CsRb₃O₄ [C2, no. 5] | PBEsol | unit-cell volume: 359.3 Å³ | number of formula units Z: 2 | volume per atom: 22.46 Å³
Sc₂Au [Pnma, no. 62] | r2SCAN | unit cell volume: 255.1 Å³ | number of formula units Z: 4
Sr3Ni6Sb4P2 [Immm] | r2SCAN | unit cell volume (Z = 2): 578.4 Å³
Y4Mg3Ir [P4/mmm] | r2SCAN | volume of the unit cell: 204.2 Å³ | number of atoms in the cell: 8
K₂Mg(CO₃)₂ [R-3m, no. 166] | vdW-DF3-opt2 | unit cell volume (hexagonal axes, 33 atoms): 393.0 Å³ | volume per atom: 11.91 Å³
LuPd3 [Pm-3m] | PBEsol | volume of the conventional unit cell (4 atoms): 64.84 Å³
SrOsSiO₅ [C2/c, no. 15] | r2SCAN | unit cell volume (32 atoms): 397.4 Å³
Sc₅In₄Ga [P4/mmm, no. 123] | r2SCAN | volume of the conventional unit cell: 215.3 Å³ | number of atoms in the cell: 10
Pd₃IrSe₈ [R-3m, no. 166] | r²SCAN+rVV10 | cell volume (hexagonal axes, Z = 3): 775.8 Å³
Li₂CaNpSe₄ [P2/m, no. 10] | r2SCAN | volume of the conventional unit cell: 189.8 Å³ | number of atoms in the cell: 8
Ni2In3 [P-3m1] | r2SCAN | unit-cell volume: 87.97 Å³ | number of formula units Z: 1 | volume per atom: 17.59 Å³
NiCu2Sn4 [C2/m] | PBEsol | unit-cell volume: 267.8 Å³ | number of formula units Z: 2 | volume per atom: 19.13 Å³
GaAl₃N₃P [Amm2, no. 38] | r2SCAN | unit cell volume: 203.8 Å³ | number of atoms in the cell: 16
OsSeS [Pca2₁, no. 29] | r2SCAN | unit cell volume (12 atoms): 196.1 Å³
Fe₂Al [Cmcm, no. 63] | r2SCAN | unit cell volume: 149.2 Å³ | number of atoms in the cell: 12
Zn₂Si [Immm, no. 71] | PBEsol | unit cell volume: 88.12 Å³ | number of formula units Z: 2 | volume per atom: 14.69 Å³